Computed values

Measurements on SrSeO4 (P21/c) find a formation enthalpy of -1143 kJ/mol (298 K). We ran DFT (PBEsol) on SrSeO4 in P21/c and found that its E_f is -1.76 eV atom⁻¹.